With r2SCAN, we obtain for Pt2Y5Sb [I4/mcm, #140] a density of states at the Fermi energy including spin-orbit interaction of 0.73 per eV per atom.